Simulation summary

| formula | symmetry | method | result |
|---|---|---|---|
| TaZr2N3 | I4/mmm | DFT-PBEsol | unit cell volume (Z = 2) 135.9 Å³ |
| Sr3Pd2P4 | C2/m, monoclinic | DFT-r2SCAN | unit cell volume (Z = 2) 387.9 Å³; volume per atom 21.55 Å³ |